Simulation summary

Crystal & Space group & Case & Method & Remark & Result \\
\hline
CaPd2F6 & C2/c & electrons & r2SCAN with spin–orbit coupling & The undoped crystal's own electrons and holes change the coefficient by 10 μV/K or more up to 10¹⁸ per cm³ at 600 K and up to 10¹⁹ at 900 K, and the second set's often at heavier doping and lower temperature too. Those values, of which some even have their sign reversed, hang on the gap, and on giving electrons and holes the same relaxation time. r2SCAN usually makes a gap too narrow. HSE06 gives these bands a gap of 2.71 eV & thermopower S with 1e+18 carriers/cm³ at 300 K -707 uV/K; thermopower S with 1e+19 carriers/cm³ at 300 K -509 uV/K; thermopower S with 1e+20 carriers/cm³ at 300 K -312 uV/K; thermopower S with 1e+21 carriers/cm³ at 300 K -128 uV/K \\
Rb5Ce2Cl12 & C2/m & - & r2SCAN+U & - & plasma frequency 0.05 eV; rms Fermi velocity ⟨v_F²⟩^(1/2) 0.06 ×10⁵ m/s; minimum plasma frequency 0.01 eV; ħω_p (max) 0.09 eV; figure of merit ρλ along the optimal transport axis 507 ×10⁻¹⁶ Ω m²; spin polarization P of the electric current 100 % \\
Ca4RhGa3 & Pmm2 & - & DFT (r2SCAN) & - & rigidity modulus 20.6 GPa; modulus of elasticity in tension 53.0 GPa; Poisson's ratio 0.29; mass density 3.89 g/cm^3; bulk modulus 39.3 GPa; universal anisotropy factor A_U 2.2 \\
AuCu4In & Cmmm & - & DFT (r2SCAN) & - & bulk elastic modulus 140 GPa \\
AgCd2GaSe4 & I-42m & electron transport & HSE06 with spin–orbit coupling & - & thermopower S with 1e+18 carriers/cm³ at 600 K -314 uV/K; thermopower S with 1e+19 carriers/cm³ at 600 K -138 uV/K; thermopower S with 1e+20 carriers/cm³ at 600 K -43 uV/K \\
magnesium orthotellurate & R-3 & N_O, Wyckoff position 18f (0.03, 0.19, 0.88) & r2SCAN with HSE06 band edges & - & emission linewidth at 300 K for hole capture by the -1 charge state 0.69 eV \\
Sr6Au2O & P21/c & - & DFT (r2SCAN) & - & volume 33.2 Å³ per atom \\
C9H17B10NO & P-1 & - & r2SCAN with spin–orbit coupling & - & valence-band spin-splitting energy 0.00 meV; valence-band spin-splitting strength α_v 0.00 eV Å; conduction-band spin splitting Δ_c 0.00 meV; SOC-induced spin-splitting parameter α (conduction band) 0.00 eV Å \\
melt-quenched amorphous 32.9In2O3–37.8ZnO–22.4ZrO2–7Ga2O3 (mol%) & - & - & r2SCAN+rVV10 & a learned potential made the glass & dielectric constant (electronic part) 4.32; ε(0) 16.5 \\
SnSi4 & I-4m2 & +2% biaxial strain parallel to (001), zero out-of-plane strain & hybrid DFT (HSE06) & - & calculated smallest direct gap 0.848 eV \\
TlBi5S8 & Cm & - & r2SCAN+rVV10 & - & average Bader charge of Tl 0.68 e; average Bader charge of Bi 1.36 e; average Bader charge of S -0.93 e \\
RbBe2UCl8 & R-3 & - & hybrid DFT (HSE06) & - & calculated energy band gap 3.46 eV \\
W3TeO12 & P1 & - & r2SCAN+rVV10 & - & calculated energy band gap 2.43 eV \\
sodium hydrogen cyanamide & Pbcm & - & DFT (r2SCAN) & - & shortest N–H bond length 1.02 angstrom; shortest C–N bond length 1.19 angstrom; shortest Na–N bond length 2.48 angstrom \\
Mo9Se11 & P63/m & at 600 K & DFT (r2SCAN) & - & median velocity of phonons carrying heat along the worst-conducting direction 1.2 km/s; median heat-carrier lifetime in the least thermally conductive direction 16 ps \\
Be4B6O12Se & I-43m & - & hybrid DFT (HSE06) & - & calculated min. direct gap 8.50 eV; calculated energy gap including spin-orbit interaction 8.42 eV \\